Calculated properties

tetragonal Ag2ZrSn (No. 123) by r2SCAN meta-GGA -> partial DOS of Ag 4d states at EF per eV and Ag atom 0.049, partial DOS of Zr 4d states at EF per eV and Zr atom 0.95, partial DOS of Sn 5s states at EF per eV and Sn atom 0.006, partial DOS of Sn 5p states at EF per eV and Sn atom 0.19
MgMnRh4Al2 (P4/mmm) by r²SCAN+SOC -> MAE per unit volume 0.27 MJ/m³, E_MAE 0.19 meV per magnetic atom
orthorhombic CaTiO3(100)/monoclinic InTaO4(110) by r²SCAN+rVV10 with HSE06 band edges -> VBO (CaTiO3 relative to InTaO4) 0.475 eV, CBO (CaTiO3 relative to InTaO4) -0.958 eV
scheelite-type HfGeO4(112)/hexagonal MoTe2(0001) by r²SCAN+rVV10 with HSE06 band edges -> VBO (HfGeO4 relative to MoTe2) -3.43 eV, CBO (HfGeO4 relative to MoTe2) 1.61 eV
trigonal In2AlF9 (No. 150) by r2SCAN meta-GGA (remark: has imaginary modes) -> most negative phonon frequency -56 cm⁻¹, high-frequency edge of the phonon DOS 721 cm⁻¹, maximum longitudinal phonon frequency at the Gamma point 721 cm⁻¹
hexagonal ordered Sr0.5Ca0.5Te (No. 194) by r²SCAN+rVV10 -> principal EFG component Vzz at the Sr site -2.91 ×10²¹ V/m², asymmetry parameter of the electric field gradient at Sr 0.00, abs(CQ) for Sr 21.5 MHz, frequency of the uppermost Sr NQR line 3.58 MHz, principal EFG component Vzz at the Ca site 0.118 ×10²¹ V/m², asymmetry parameter of the electric field gradient at Ca 0.00
monolayer α-In2Se3 (octahedral In down)/Ti3C2Cl2 by r²SCAN+rVV10 -> unrelaxed work of separation W_sep 0.272 J m-2, monolayer–substrate separation 3.42 angstrom, WF of the contact 4.27 eV, change in vacuum level upon adsorption of the 2D material -0.334 eV
orthorhombic BaIrCuAl5 (No. 44) by r2SCAN meta-GGA -> imaginary part of the interband dielectric function at 0.5 eV 51, imaginary part of the interband dielectric function at 0.75 eV 41, imaginary part of the interband dielectric function at 1 eV 34, imaginary part of the interband dielectric function at 1.25 eV 35, imaginary part of the interband dielectric function at 1.5 eV 26, imaginary part of the interband dielectric function at 2 eV 18
orthorhombic LuAc2SbO7 (No. 74) by HSE06 hybrid DFT -> calculated band gap Eg 4.0 eV
Li2Si3S (R3m) by r2SCAN meta-GGA -> magnetic moment 0.0 μB per atom
CsTiF4 (P4/nmm), (100) surface, ending in half a plane of CsF over F by r²SCAN+U -> average surface energy 0.48 J m-2, ESS − EV (filled surface states) 0.58 eV, average isotropic surface stress (positive = tensile) 0.0 N/m
non-crystalline 55.1HfO2·32.6ZrO2·12.4Al2O3 by r²SCAN+rVV10 (remark: a learned potential made the glass; this method failed its lab check; its conductivities tend to be low) -> Allen-Feldman thermal conductivity at 300 K 0.875 W/(m·K), coefficient of thermal diffusivity at 300 K 0.344 mm²/s
SrPd3AgIn (P-6m2) by r2SCAN meta-GGA -> unscreened plasma frequency 4.84 eV, Fermi velocity vF (rms) 7.50 ×10⁵ m/s, ρλ 16.9 ×10⁻¹⁶ Ω m², minimum plasma energy ħω_p 3.56 eV, ωp,max 6.70 eV, ρ0λ along the best axis 10.0 ×10⁻¹⁶ Ω m²
SrPd2SiP (I4mm) by r2SCAN meta-GGA -> imaginary part of the interband dielectric function at 3 eV 9.5, imaginary part of the interband dielectric function at 5 eV 5.6
triclinic Hg7InS6Cl5 (No. 2) by r²SCAN+rVV10 -> principal EFG component Vzz at the In site -3.04 ×10²¹ V/m², asymmetry parameter of the electric field gradient at In 0.81, abs(CQ) for In 56.7 MHz, frequency of the uppermost In NQR line 8.93 MHz
trigonal K2ZrV2O8 (No. 147) by r²SCAN shifted to the HSE06 gap -> direct absorption edge (α = 1 μm⁻¹) 5.13 eV, calculated absorption onset relative to the band gap 0.10 eV, direct absorption edge (α = 10 μm⁻¹) 5.22 eV, direct absorption coefficient at 589 nm 0.00 per μm, ideal solar cell efficiency for a 0.5 μm thick absorber with direct absorption only 0.0 %
cubic Pt2HfGa (No. 225) by r2SCAN meta-GGA -> imaginary part of the interband dielectric function at 0.5 eV 89, imaginary part of the interband dielectric function at 0.75 eV 62, imaginary part of the interband dielectric function at 1 eV 34, imaginary part of the interband dielectric function at 1.25 eV 19, imaginary part of the interband dielectric function at 1.5 eV 11, imaginary part of the interband dielectric function at 2 eV 7.1
Pm-3m RuAl(110) on P4/nmm ZrSiS(001) by r²SCAN+rVV10 -> work of interfacial separation 1.83 J m-2, shortest film–substrate distance 2.24 angstrom, Φ(RuAl) − Φ(ZrSiS) 0.03 eV
monoclinic FeCl2·2H2O (No. 12) by r²SCAN+U+rVV10 -> largest sphere-integrated spin magnetisation 3.44 μ_B
hexagonal NdAuPb (No. 194) by r2SCAN meta-GGA -> N(EF) with SOC 0.36 per eV per atom
rhombohedral Fr2RbV3F12 (No. 148) by r²SCAN+U -> convex hull distance ΔE_hull 0.0 meV atom⁻¹, density ρ 4.81 g cm⁻³, heat of formation with spin-orbit effects included -3.208 eV/atom
Ag(001)/TiAl-terminated Ti3AlN(001) (antiperovskite structure) by r²SCAN+rVV10 -> work of separation (WoS) 2.40 J m-2, W_adh (upper limit 2 × metal surface energy) 2.40 J m-2, contact angle 31 degrees, equilibrium interfacial distance d0 2.26 angstrom
tetragonal SmPd2Ge2 (No. 139), (001) surface, top layer Ge, then 2 Pd by r2SCAN meta-GGA -> workfunction 4.5 eV
triclinic C3NH5Br (No. 2), ultrathin sheet, 2 layers thick by r²SCAN+D3(BJ) -> energy of cleavage 0.3 J m-2